DFT results

When MoO(OH)3 (P1) is calculated with r²SCAN+D4, the conventional cell volume (Z = 1) is 76.88 Å³.
When OsV (Pm-3m, #221) is calculated with hybrid DFT (HSE06), the cell volume is 26.71 Å³, the number of formula units Z is 1 and the volume per atom is 13.35 Å³.